First-principles data

Within EAM (force field), Mg₂Pd₅Au₅ (C2/m) is found to have a volume of the unit cell of 396.4 Å³, a number of atoms in the cell of 24 and a volume per atom of 16.52 Å³. Sc₃Si (P6₃/mmc) was studied in PET-OMat-S (machine-learned potential), where its volume of the unit cell equals 159.4 Å³, its number of formula units Z equals 2 and its volume per atom equals 19.92 Å³.